Simulation summary

## CdBe4Te5 [I-4m2, tetragonal]
r2SCAN+rVV10, harmonic results
upper-to-lower edge frequency ratio of the lowest phonon band gap (r2SCAN, 1 if no gap): 1.12
phonon zero-point energy computed with the r2SCAN functional: 44.6 meV atom⁻¹
lattice vibrational entropy (r2SCAN, T = 298 K): 308 J/(mol K)

## ScPtAl [P-62m, hexagonal]
r2SCAN, harmonic results
upper-to-lower edge frequency ratio of the lowest phonon band gap (r2SCAN, 1 if no gap): 1.29
phonon zero-point energy computed with the r2SCAN functional: 33.4 meV atom⁻¹
lattice vibrational entropy (r2SCAN, T = 298 K): 98.4 J/(mol K)

## La17ScZn17GeSi18 [Pmm2, orthorhombic], element: Sc
r2SCAN, harmonic results
upper-to-lower edge frequency ratio of the lowest phonon band gap (r2SCAN, 1 if no gap): 1.47
phonon zero-point energy computed with the r2SCAN functional: 31.0 meV atom⁻¹
lattice vibrational entropy (r2SCAN, T = 298 K): 1868 J/(mol K)
mean vibration frequency of scandium atoms with the r²SCAN meta-GGA: 113 1/cm
mean force constant of Sc (r2SCAN): 35 N/m
r2SCAN rms vibrational amplitude of Sc per Cartesian direction at 0 K: 0.0589 Å

## cadmium diarsenide (CdAs2) [I4_122, tetragonal]
r2SCAN+rVV10, harmonic results
upper-to-lower edge frequency ratio of the lowest phonon band gap (r2SCAN, 1 if no gap): 1.04
phonon zero-point energy computed with the r2SCAN functional: 26.7 meV atom⁻¹
lattice vibrational entropy (r2SCAN, T = 298 K): 117.3 J/(mol K)

## ZnSnO2F2 [Pmma, orthorhombic], element: Sn
r2SCAN, harmonic results
upper-to-lower edge frequency ratio of the lowest phonon band gap (r2SCAN, 1 if no gap): 1
phonon zero-point energy computed with the r2SCAN functional: 59.4 meV atom⁻¹
lattice vibrational entropy (r2SCAN, T = 298 K): 128.4 J/(mol K)
mean vibration frequency of tin atoms with the r²SCAN meta-GGA: 215 1/cm
mean force constant of Sn (r2SCAN): 434 N/m
r2SCAN rms vibrational amplitude of Sn per Cartesian direction at 0 K: 0.0298 Å

## HgCdBr4 [R-3m]
r2SCAN+rVV10, harmonic results
upper-to-lower edge frequency ratio of the lowest phonon band gap (r2SCAN, 1 if no gap): 1
phonon zero-point energy computed with the r2SCAN functional: 17.6 meV atom⁻¹
lattice vibrational entropy (r2SCAN, T = 298 K): 291.0 J/(mol K)

## BT2 (BaTi2O5) [Cmce, orthorhombic]
r2SCAN, harmonic results
upper-to-lower edge frequency ratio of the lowest phonon band gap (r2SCAN, 1 if no gap): 1
phonon zero-point energy computed with the r2SCAN functional: 64.7 meV atom⁻¹
lattice vibrational entropy (r2SCAN, T = 298 K): 168.0 J/(mol K)

## barium metatantalate (BaTa2O6) [P6_3/mcm, hexagonal]
r2SCAN, harmonic results
upper-to-lower edge frequency ratio of the lowest phonon band gap (r2SCAN, 1 if no gap): 1.18
phonon zero-point energy computed with the r2SCAN functional: 65.0 meV atom⁻¹
lattice vibrational entropy (r2SCAN, T = 298 K): 207.9 J/(mol K)